r²SCAN predicts that kesterite Ag2ZnGeS4 [I-4] has an ionisation energy of a hydrogen-like donor of 32.0 meV, a donor Bohr radius of 24.4 Å and an ε$_{static}$ (point-charge screening) of 9.2.